Calculated properties

r2SCAN meta-GGA run on IrSnCaO₆ in P3̄1c, no. 163, temperature: 600 K finished: κph = 3.6 W/mK, lattice contribution to thermal conductivity in the isotopically pure limit = 3.6 W/mK, lattice contribution to the thermal conductivity with 100 nm grains = 2.9 W/mK, phononic thermal diffusivity = 1.2 mm²/s, isochoric heat capacity Cv = 2.88 MJ/(m³ K), heat-capacity-weighted anharmonic phonon linewidth as a percentage of frequency = 3.2
r2SCAN meta-GGA run on Ca–Al amorphous alloy (55 at.% Ca and 45 at.% Al) (remark: a learned potential made the glass; not converged) finished: Seebeck coefficient (300 K) = 3.5 μV/K
r2SCAN meta-GGA run on Ca₄Li₂Si₄O₁₃ in P1̄, no. 2 finished: a-axis hole effective mass = 16 m0
r2SCAN meta-GGA run on SrAlO₄B in Pccn, no. 56 finished: EFG tensor eigenvalue Vzz for Sr = 4.32 ×10²¹ V/m², EFG asymmetry parameter η at the Sr site = 0.84, magnitude of e²qQ/h at the Sr site = 31.8 MHz, highest pure quadrupole resonance frequency of strontium = 4.99 MHz, EFG tensor eigenvalue Vzz for Al = -1.13 ×10²¹ V/m², EFG asymmetry parameter η at the Al site = 0.63
GW (G0W0@r2SCAN) run on Al₃PAsSb in C222, no. 21, -3% axial strain in the [010] direction finished: computed energy band gap = 1.66 eV
r2SCAN+rVV10 with HSE06 band edges run on P4/nmm TaMoN(001) on P-3m1 SrMg2Sb2(10-11) (remark: this method failed a lab check: a barrier's change between two metals on one substrate) finished: Schottky barrier height for electrons = 0.297 eV, Schottky barrier height for holes = 0.998 eV
HSE06, corrected for spin-orbit coupling run on Cs₂In₂Te₆O₁₆ in P1̄, no. 2 finished: E_f = -1.24 eV atom⁻¹
PET-MAD-S 1.6 (machine-learned potential) run on Zn₅HgSe₆ in P1, no. 1, Al atom occupying a Zn lattice site (AlZn) (site 1 of 5), 1/20 substitution finished: substitution energy = -0.26 eV
PET-MAD-S 1.6 (machine-learned potential) run on Sn₂Pt₃Sr in P6/mmm, no. 191 finished: E_f = -0.69 eV atom⁻¹
r2SCAN+rVV10 run on orthorhombic Ti₆Ge₅(010)/orthorhombic Ca₂Sn(001) finished: shortest interfacial contact distance = 2.85 angstrom, dipole-induced potential shift at the interface = 1.16 eV
r2SCAN meta-GGA run on Ca₂BaGe₃O₉ in P1̄, no. 2 finished: EFG tensor eigenvalue Vzz for Ba = -15.1 ×10²¹ V/m², EFG asymmetry parameter η at the Ba site = 0.68, magnitude of e²qQ/h at the Ba site = 86.3 MHz, highest pure quadrupole resonance frequency of barium = 46.4 MHz
SevenNet-l3i5 (machine-learned potential) run on Cs3KRb2O6 in Imm2, +2.4% biaxial strain in the (001) plane finished: strain energy per atom = 4.185 meV/atom, mean in-plane stress (negative in compression) = 1.058 GPa
r2SCAN+rVV10 run on HgCuRb₂Cl₅ in Cmc2₁, no. 36 finished: mean Bader basin volume V_Bader of Rb = 26.6 Å^3, mean Bader basin volume V_Bader of Cu = 15.7 Å^3, mean Bader basin volume V_Bader of Hg = 20.4 Å^3, mean Bader basin volume V_Bader of Cl = 31.2 Å^3
r2SCAN meta-GGA run on antiperovskite AlY₃C finished: magnetic moment = 0.00 Bohr magnetons per atom
r2SCAN meta-GGA run on In in place of Si at the interface of TiSi(010) on Si(110), 1.59×10¹⁴ per cm² (remark: the contact is strongly strained; an idealized interface; this method failed its lab check) finished: energy difference ΔE for Si-site substitution in bulk-like Si, measured from the main interface site = 1.55 eV, substitutional impurity energy in the fifth atomic plane of silicon, referenced to the principal interfacial site = 1.43 eV, E(Si site, 3rd atomic layer of Si) − E(main interface site) = 1.15 eV, E(Si site, 1st atomic layer of Si) − E(main interface site) = 0.00 eV, E_rel (Si site, TiSi interior, main interface site = 0) = 2.55 eV
rVV10 run on GaNi₅Se₂ in I4/mmm, no. 139, biaxially strained by -3% in the (001) plane, cell otherwise fixed finished: DOS near EF (about ±0.2 eV) = 0.531 states/eV per atom, strain energy per atom = 18.79 meV/atom, mean in-plane stress (negative in compression) = -7.365 GPa
r2SCAN meta-GGA run on ScLaGe₂O₇ in C2, no. 5 finished: lattice thermal conductivity along the a axis at 300 K from the Boltzmann transport equation with r2SCAN = 4.20 W/mK, b-axis lattice thermal conductivity at 300 K from the Boltzmann transport equation with r2SCAN = 2.99 W/mK, κL along c at 300 K (r2SCAN-BTE) = 4.14 W/mK, phonon mean free path at 50% cumulative lattice thermal conductivity at 300 K (BTE, r2SCAN) = 24.5 nm, average LTC at 300 K excluding isotope scattering, from r2SCAN Boltzmann transport calculations = 3.84 W/mK, four-phonon scattering fraction for heat-carrying modes at 300 K from the Boltzmann transport equation with r2SCAN = 11.0 %
HSE06 hybrid DFT run on Na₃CmI₆ in C2, no. 5 finished: computed energy band gap = 4.09 eV
rVV10 run on germanium diselenide in I4̄2d, no. 122, ε_biax = +2.4% in the (001) plane (remark: doubtful: it relaxed to a cell whose proportions differ from the given one's by over 8%) finished: harmonic average of the effective mass of holes over crystal directions = 0.360 m0, strain energy per atom = 0.953 meV/atom, mean in-plane stress (negative in compression) = 0.259 GPa
mBJ run on nickel tantalate in Cmmm, no. 65 (remark: not the ground state; doubtful) finished: effective mass of electrons = 1.00 m0
r2SCAN meta-GGA run on RhMgB in P6₂22, no. 180 finished: transition temperature Tc calculated with μ* set to 0.10 = 4.1 K, transition temperature Tc calculated with μ* set to 0.16 = 1.7 K
r2SCAN+rVV10 run on Ca₃Rb₄Cl₁₀ in I4/mmm, no. 139 finished: E_f = -2.58 eV atom⁻¹
r2SCAN meta-GGA run on Y3NbPt12 in P4/mmm finished: CIELAB lightness L* = 81, CIELAB red-green coordinate a* = 1, b* (CIELAB color) = -2, C* value in CIELAB color space = 3
an optimally tuned hybrid with spin-orbit coupling run on ordered MgHf₀.₂₅Ti₀.₇₅N₂ in C2/m, no. 12 finished: computed energy band gap = 1.24 eV
r2SCAN meta-GGA run on YGeF₇ in P2₁/c, no. 14, temperature: 600 K finished: κph = 1.8 W/mK, lattice contribution to thermal conductivity in the isotopically pure limit = 1.8 W/mK, lattice contribution to the thermal conductivity with 100 nm grains = 1.7 W/mK, phononic thermal diffusivity = 0.62 mm²/s, isochoric heat capacity Cv = 3.00 MJ/(m³ K), heat-capacity-weighted anharmonic phonon linewidth as a percentage of frequency = 5.2
r2SCAN+rVV10 run on Sc₂YSb in Cmcm, no. 63 finished: mean Bader basin volume V_Bader of Y = 21.7 Å^3, mean Bader basin volume V_Bader of Sc = 20.6 Å^3, mean Bader basin volume V_Bader of Sb = 40.6 Å^3
r2SCAN+rVV10 with HSE06 band edges run on tetragonal SrWO₄(112) contacted by hexagonal Sc₅Ge₃(0001) (remark: this method failed a lab check: a barrier's change between two metals on one substrate) finished: Schottky barrier height for electrons = 0.80 eV, Schottky barrier height for holes = 5.15 eV
r2SCAN+U run on U₄K₃O₁₂ in R3̄m, no. 166 finished: maximum local spin magnetic moment μ_spin within a sphere = 0.92 μB
HSE06 hybrid DFT run on In₃CuP₂Te₂ in P4̄m2, no. 115 finished: E_f = -0.37 eV atom⁻¹
r2SCAN+rVV10 run on CdAg₂SiTe₃Se in Cm, no. 8 finished: average phonon frequency of the Ag atoms = 79 cm⁻¹, average phonon frequency of the Cd atoms = 88 cm⁻¹, average phonon frequency of the Si atoms = 320 cm⁻¹, average phonon frequency of the Te atoms = 110 cm⁻¹, average phonon frequency of the Se atoms = 146 cm⁻¹
r2SCAN meta-GGA run on Pt₂Sc₂Ca in I4/mmm, no. 139 finished: second-order elastic constant C11 = 111 GPa, second-order elastic constant C12 = 74.6 GPa, second-order elastic constant C13 = 76.4 GPa, second-order elastic constant C33 = 146 GPa, second-order elastic constant C44 = 17.8 GPa, second-order elastic constant C66 = 35.3 GPa
r2SCAN+rVV10 run on Mg(SH)I in P63mc finished: bulk elastic modulus = 24 GPa